First-principles data

compound	symmetry	functional	result
Cu2NiO5Si	C2/m	r²SCAN+U	root-mean-square displacement of Cu along one axis at 298 K 0.085 Å; root-mean-square displacement of Ni along one axis at 298 K 0.075 Å; root-mean-square displacement of Si along one axis at 298 K 0.067 Å; root-mean-square displacement of O along one axis at 298 K 0.081 Å
HfS2	P21/m	r²SCAN	root-mean-square displacement of Hf along one axis at 298 K 0.077 Å; root-mean-square displacement of S along one axis at 298 K 0.081 Å
Lu2O4Sr	Fd-3m	r²SCAN	root-mean-square displacement of Sr along one axis at 298 K 0.079 Å; root-mean-square displacement of Lu along one axis at 298 K 0.070 Å; root-mean-square displacement of O along one axis at 298 K 0.081 Å
Cr4MnSe8Zn	F-43m	r²SCAN	root-mean-square displacement of Zn along one axis at 298 K 0.098 Å; root-mean-square displacement of Mn along one axis at 298 K 0.094 Å; root-mean-square displacement of Cr along one axis at 298 K 0.081 Å; root-mean-square displacement of Se along one axis at 298 K 0.085 Å
Ba2InSe5Y	Cmc21	r²SCAN+rVV10	root-mean-square displacement of Ba along one axis at 298 K 0.108 Å; root-mean-square displacement of Y along one axis at 298 K 0.098 Å; root-mean-square displacement of In along one axis at 298 K 0.116 Å; root-mean-square displacement of Se along one axis at 298 K 0.106 Å
Pb2Cu(BO3)2	P21/c	r²SCAN	root-mean-square displacement of Pb along one axis at 298 K 0.103 Å; root-mean-square displacement of Cu along one axis at 298 K 0.089 Å; root-mean-square displacement of B along one axis at 298 K 0.091 Å; root-mean-square displacement of O along one axis at 298 K 0.108 Å
Al2O9Sr3Ti	P-3m1	r²SCAN	root-mean-square displacement of Sr along one axis at 298 K 0.075 Å; root-mean-square displacement of Al along one axis at 298 K 0.060 Å; root-mean-square displacement of Ti along one axis at 298 K 0.066 Å; root-mean-square displacement of O along one axis at 298 K 0.077 Å
Bi2EuMg2	P-3m1	r²SCAN+rVV10	root-mean-square displacement of Eu along one axis at 298 K 0.112 Å; root-mean-square displacement of Mg along one axis at 298 K 0.117 Å; root-mean-square displacement of Bi along one axis at 298 K 0.103 Å
MoTe4W	P-6m2	r²SCAN+rVV10	root-mean-square displacement of W along one axis at 298 K 0.076 Å; root-mean-square displacement of Mo along one axis at 298 K 0.075 Å; root-mean-square displacement of Te along one axis at 298 K 0.080 Å
rock-salt FRb	-	r²SCAN	root-mean-square displacement of Rb along one axis at 298 K 0.137 Å; root-mean-square displacement of F along one axis at 298 K 0.147 Å
In2Te5	I4/m	r²SCAN+rVV10	root-mean-square displacement of In along one axis at 298 K 0.132 Å; root-mean-square displacement of Te along one axis at 298 K 0.127 Å
Na5PaS5	C2/m	r²SCAN	root-mean-square displacement of Na along one axis at 298 K 0.140 Å; root-mean-square displacement of Pa along one axis at 298 K 0.085 Å; root-mean-square displacement of S along one axis at 298 K 0.110 Å
C6H6Li2O6	C2/m	r²SCAN+rVV10	root-mean-square displacement of Li along one axis at 298 K 0.133 Å; root-mean-square displacement of H along one axis at 298 K 0.193 Å; root-mean-square displacement of C along one axis at 298 K 0.109 Å; root-mean-square displacement of O along one axis at 298 K 0.132 Å
CaKO4V	Cmcm	r²SCAN	root-mean-square displacement of K along one axis at 298 K 0.117 Å; root-mean-square displacement of Ca along one axis at 298 K 0.093 Å; root-mean-square displacement of V along one axis at 298 K 0.076 Å; root-mean-square displacement of O along one axis at 298 K 0.112 Å
BBaFO3Zn	P-6	r²SCAN	root-mean-square displacement of Ba along one axis at 298 K 0.095 Å; root-mean-square displacement of Zn along one axis at 298 K 0.088 Å; root-mean-square displacement of B along one axis at 298 K 0.085 Å; root-mean-square displacement of O along one axis at 298 K 0.108 Å; root-mean-square displacement of F along one axis at 298 K 0.159 Å
PbTe2	Pa-3	r²SCAN+rVV10	root-mean-square displacement of Pb along one axis at 298 K 0.197 Å; root-mean-square displacement of Te along one axis at 298 K 0.197 Å
Y2AlSi2	Immm	r²SCAN	root-mean-square displacement of Y along one axis at 298 K 0.069 Å; root-mean-square displacement of Al along one axis at 298 K 0.087 Å; root-mean-square displacement of Si along one axis at 298 K 0.075 Å
Mg2N8Si5	Cc	r²SCAN	root-mean-square displacement of Mg along one axis at 298 K 0.088 Å; root-mean-square displacement of Si along one axis at 298 K 0.053 Å; root-mean-square displacement of N along one axis at 298 K 0.067 Å
AgCu2F6	C2/m	r²SCAN	root-mean-square displacement of Ag along one axis at 298 K 0.105 Å; root-mean-square displacement of Cu along one axis at 298 K 0.102 Å; root-mean-square displacement of F along one axis at 298 K 0.132 Å
AuCoS2	R-3m	r²SCAN	root-mean-square displacement of Co along one axis at 298 K 0.063 Å; root-mean-square displacement of Au along one axis at 298 K 0.112 Å; root-mean-square displacement of S along one axis at 298 K 0.070 Å
Cs2Li2Te4Th	C2/m	r²SCAN+rVV10	root-mean-square displacement of Cs along one axis at 298 K 0.151 Å; root-mean-square displacement of Li along one axis at 298 K 0.152 Å; root-mean-square displacement of Th along one axis at 298 K 0.101 Å; root-mean-square displacement of Te along one axis at 298 K 0.120 Å
Ge2PrRh2	I4/mmm	r²SCAN	root-mean-square displacement of Pr along one axis at 298 K 0.077 Å; root-mean-square displacement of Rh along one axis at 298 K 0.068 Å; root-mean-square displacement of Ge along one axis at 298 K 0.072 Å
BaGeNi2	Pmmn	r²SCAN	root-mean-square displacement of Ba along one axis at 298 K 0.119 Å; root-mean-square displacement of Ni along one axis at 298 K 0.097 Å; root-mean-square displacement of Ge along one axis at 298 K 0.097 Å
SrMoO3	P21/m	r²SCAN+U	root-mean-square displacement of Sr along one axis at 298 K 0.086 Å; root-mean-square displacement of Mo along one axis at 298 K 0.053 Å; root-mean-square displacement of O along one axis at 298 K 0.088 Å